r²SCAN gives tetragonal Sc3Mg2Zr (110) (P4/mmm, tetragonal) a work function of 3.4 eV.

r²SCAN gives a neutral vacancy on the aluminum sublattice in tetragonal SrGd2Al2O7 (I4/mmm, tetragonal) (48-atom supercell) (remark: doubtful) a highest spin moment of any atom of 6.927 μB.

r2SCAN + spin-orbit coupling gives positive charge carriers (holes) in triclinic BGGSe (P1, triclinic) a Seebeck coefficient S at T = 900 K and doping concentration 1e+18 cm⁻³ of 760 uV/K, a Seebeck coefficient S at T = 900 K and doping concentration 1e+19 cm⁻³ of 562 uV/K, a Seebeck coefficient S at T = 900 K and doping concentration 1e+20 cm⁻³ of 365 uV/K and a Seebeck coefficient S at T = 900 K and doping concentration 1e+21 cm⁻³ of 176 uV/K.

r²SCAN gives orthorhombic Au6InSn (Cmmm, orthorhombic) a DOS near EF (about ±0.4 eV) of 0.328 states/eV per atom and a relative energy vs. I4/mmm ordering of 1.186 meV per atom.

r²SCAN predicts that La2NiPdSb2 (P-6m2) has an unscreened free-electron (Drude) plasma energy of 1.61 eV, a minimum principal-axis bare plasma energy ħω_p,min of 0.79 eV, a ħω of the lowest plasmon of 12.53 eV, an opaque-surface solar absorptance α_sol of 53 %, a visible light transmittance of a 10 nm film of 33 % and a width of the hyperbolic frequency range of 0.03 eV.

r2SCAN+rVV10 with HSE06 band edges predicts that I on Te's site in NiAs-type MgTe (P63/mmc) has an E(+1/0) - E_VBM of 1.50 eV and an E_CBM - E(+1/0) of 0.01 eV.

r²SCAN predicts that Ag3Sc3HfSe8 (R-3m) has a ΔE(VB1–VB2) of 0.00 eV.

r²SCAN predicts that CaAg6Ga2 (P4/mmm) has a ρλ product along the least favorable axis of 17.8 ×10⁻¹⁶ Ω m².

r²SCAN predicts that trigonal Ti8In2C3N3 (P-3m1, trigonal) has a cell volume per atom of 12 Å³ per atom.

r2SCANh gives orthorhombic In16RuMo7O48 (Cmmm, orthorhombic) (remark: the magnetic order is undecided) a net spin moment of 0.0 μB/atom.

rVV10 predicts that triclinic C7H8P2O2 (P-1, triclinic) (remark: doubtful) has a conduction-band effective mass of 1.07 m_0.

r2SCAN with HSE06 band edges predicts that a nitrogen self-interstitial in wurtzite indium nitride (P63mc, hexagonal) (in equilibrium with the host's decomposition products) (remark: further charges may be stable) has a defect formation energy at mid-gap of 2.02 eV.

r2SCAN+rVV10 gives orthorhombic GaRhO3 (Cmc21, orthorhombic) an average volume of gallium atoms by Bader partitioning of 8.5 Å³, an average volume of rhodium atoms by Bader partitioning of 12.0 Å³ and an average volume of oxygen atoms by Bader partitioning of 11.0 Å³.

r²SCAN gives creedite (Ca3Al2(SO4)(OH)2F8·2H2O) an EFG Vzz (Al) of 1.05 ×10²¹ V/m², an EFG asymmetry (Al) of 0.90, a size of the Al NMR quadrupolar coupling CQ of 3.71 MHz, an Al NQR frequency ν_NQR (highest line) of 0.998 MHz, an EFG Vzz (S) of -0.96 ×10²¹ V/m² and an EFG asymmetry (S) of 0.70.

r²SCAN gives tetragonal YFeBC (P4/nmm, tetragonal) a net spin moment of 0.5 μB/atom.

r²SCAN predicts that tetragonal La2RuPN (P4/nmm, tetragonal) has a Re(ε) at 633 nm of 6.9 and an ε2 at 633 nm of 8.2.

r²SCAN predicts that orthorhombic CaNi5Sn (Pnma, orthorhombic) has a total spin magnetic moment with spin-orbit coupling of 1.45 μB per formula unit.

r2SCAN+rVV10 predicts that a RbH(110)/Bi2O2Te(103) stack has a work per unit area to separate the interface into two free surfaces of 0.69 J m-2, a shortest interfacial contact distance of 1.97 angstrom and an interface dipole barrier of -2.70 eV.

mBJ predicts that Sr2Zr3O8 (C2/m) has a conduction-band effective mass of 1.41 m_0.

r2SCAN shifted to the HSE06 gap predicts that Cs3TlNp2O9 (P-3m1) has a computed absorption onset relative to the band gap of 0.58 eV, a direct absorption edge (α = 10 μm⁻¹) of 3.15 eV, a direct absorption coefficient at 589 nm of 0.00 per μm and an ideal solar cell efficiency for a 0.5 μm thick absorber with direct absorption only of 6.7 %.

HSE06 gives a platinum dopant on a gallium site in melt-quenched amorphous Ga2O3 (remark: this method missed its lab check; a learned potential made the glass; often inside a band) a SD of vertical charge transition level from E_VBM across defect sites (q: 0 → -1) of 0.35 eV and a SD of vertical charge transition level from E_VBM across defect sites (q: -2 → -3) of 0.70 eV.

PBEsol gives tetragonal MnPt3 (I4/mmm, tetragonal) an electron-phonon resistivity at 300 K of 23 uOhm cm.

r²SCAN predicts that monoclinic indium monoselenide has a Frohlich mass (hole) of 0.36 m_0 and an electron effective mass in the Fröhlich model of 0.29 m_0.

r²SCAN predicts that orthorhombic MgTi5Pd6 (Immm, orthorhombic) has a mass density of 8.05 g cm⁻³.